At the rev-vdW-DF2 level, CuAlGeS4 [I-4] shows a cell volume (14 atoms) of 279.7 Å³.

According to HSE06+D3, rhombohedral InAsO3 [R3m] has a cell volume (hexagonal axes) of 227.6 Å³ and a number of formula units Z of 3.

At the r2SCAN+rVV10 level, cubic La3MgO [Pm-3m] shows a cell volume (Z = 1) of 132.6 Å³.

At the PBE level, WC-type NbN shows a cell volume of 21.73 Å³, a number of atoms in the cell of 2 and a volume per atom of 10.87 Å³.